Formula & Space group & Method & Result \\
\hline
La$_{6}$Ag$_{5}$Zn & Immm & DFT (r2SCAN) & first-neighbor distance r(La–Ag) 3.27 Å; first-neighbor distance r(La–Zn) 3.28 Å \\
Rb$_{4}$TlBr$_{6}$ & P4/mnc & r2SCAN+rVV10 & first-neighbor distance r(Tl–Br) 2.85 Å; first-neighbor distance r(Rb–Br) 3.40 Å \\
CaLa$_{3}$Y$_{3}$Se$_{8}$ & R$\bar{3}$m & r2SCAN+rVV10 & first-neighbor distance r(Y–Se) 2.87 Å; first-neighbor distance r(Ca–Se) 2.94 Å; first-neighbor distance r(La–Se) 3.02 Å \\
AgMg$_{2}$AlS$_{4}$ & I$\bar{4}$2m & DFT (r2SCAN) & first-neighbor distance r(Al–S) 2.26 Å; first-neighbor distance r(Mg–S) 2.45 Å; first-neighbor distance r(Ag–S) 2.58 Å \\
Y$_{4}$CoGe$_{8}$ & Pmm2 & DFT (r2SCAN) & first-neighbor distance r(Co–Ge) 2.27 Å; Ge–Ge nearest-neighbor distance 2.54 Å; first-neighbor distance r(Y–Ge) 2.98 Å \\
MoGa$_{12}$Al$_{6}$ & R$\bar{3}$ & DFT (r2SCAN) & first-neighbor distance r(Ga–Al) 2.59 Å; Ga–Ga nearest-neighbor distance 2.59 Å; first-neighbor distance r(Mo–Al) 2.74 Å \\
La$_{3}$ScIn$_{2}$ & Cmmm & DFT (r2SCAN) & first-neighbor distance r(La–In) 3.27 Å; La–La nearest-neighbor distance 3.37 Å; first-neighbor distance r(La–Sc) 3.40 Å \\
MnTi$_{4}$Te$_{8}$ & R$\bar{3}$m & r2SCAN+rVV10 & first-neighbor distance r(Ti–Te) 2.78 Å; first-neighbor distance r(Mn–Te) 2.83 Å \\